With PBEsol, we obtain for tetragonal SmRuSi (P4/nmm, #129) (remark: other calculations of this phase find no net moment) a total magnetic moment of 6.06 μB per formula unit.
With PBE, we obtain for hexagonal YSc$_{3}$O$_{6}$ (P6$_{3}$/m, #176) a net magnetic moment of 0.00 μB per formula unit.